DFT results

Compound  Symmetry  System  Functional  Cleaving energy [J/m2]
hexagonal TiTe2  P63mc, No. 186  sheet, 1-layer  r²SCAN+D3(BJ)  0.40
monoclinic In3GaTeSe3  Pm, No. 6  sheet, 1-layer  r²SCAN+D3(BJ)  0.25
monoclinic HfTiSSe3  Pm, No. 6  sheet, 1-layer  rVV10  0.41
HfPtSe3Te  C2/m  sheet, 1 layer  rev-vdW-DF2  0.33
rhombohedral ZrBrCl  R3m, No. 160  sheet, 1-layer  BEEF-vdW  0.22
monoclinic NbS2Br2  C2/m, No. 12  sheet, 2-layer slab  MACE-MPA-0+D3(BJ) (machine-learned potential)  0.38
CoTeS  P3m1  sheet, 1 layer  rVV10  0.66
Li2PdBr6  P-31m  sheet, 4 layers  HSE06+D3  0.15
monoclinic V2O5  P21/c, No. 14  sheet, 2-layer slab  rVV10  0.37
trigonal Hf2ZrS3Se3  P31m, No. 157  sheet, 1-layer  r²SCAN+D3(BJ)  0.34
triclinic TlAsS2  P-1, No. 2  sheet, 1-layer  rev-vdW-DF2  0.41
monoclinic HfSSe  C2/m, No. 12  sheet, 3-layer slab  rVV10  0.39
monoclinic ZrPtSSe3  Cm, No. 8  sheet, 2-layer slab  HSE06+D3  0.28
CrMn3Te8  R-3m  sheet, 1 layer  rVV10  0.45
orthorhombic ZrGeSeTe3  Cmc21, No. 36  sheet, 1-layer  HSE06+D3  0.25
monoclinic Bi2Sb4SeTe8  C2/m, No. 12  sheet, 1-layer  rVV10  0.43
rhombohedral Sc3CF3  R-3, No. 148  sheet, 2-layer slab  r²SCAN+D3(BJ)-ATM  0.41
monoclinic Sc2Bi2Sb2Te9  Cm, No. 8  sheet, 1-layer  rVV10  0.38
orthorhombic GeSSe  Pmm2, No. 25  sheet, 2-layer slab  LDA  0.23
monoclinic ZrSe2I2  C2/m, No. 12  sheet, 1-layer  HSE06+D3  0.15
SnPS3  R-3  sheet, 3 layers  rev-vdW-DF2  0.26
rhombohedral Y2CBr2  R-3m, No. 166  sheet, 3-layer slab  r²SCAN+D3(BJ)  0.26
monoclinic KSnFBr2  P21/m, No. 11  sheet, 1-layer  r²SCAN+D3(BJ)  0.25
NbW4S5Se5  Cm  sheet, 2 layers  r²SCAN+D3(BJ)  0.51
PH4I  P4/nmm  sheet, 1 layer  vdW-DF-C09  0.70
rhombohedral ZnPS3  R-3, No. 148  sheet, 4-layer slab  r²SCAN+D3(BJ)  0.32
Mg2SeI2  P-3m1  sheet, 1 layer  rVV10  0.28
Au2BrI  P42cm  sheet, 1 layer  r²SCAN+D3(BJ)  0.28
trigonal As  P-3m1, No. 164  sheet, 1-layer  rVV10  0.37
monoclinic BiInSb2Te6  Pm, No. 6  sheet, 2-layer slab  r²SCAN+D3(BJ)  0.33
1T-Ta2CS2  P-3m1, No. 164  sheet, 2-layer slab  rVV10  0.49
SnZnSe2  P63mc  sheet, 2 layers  r²SCAN+D3(BJ)  0.35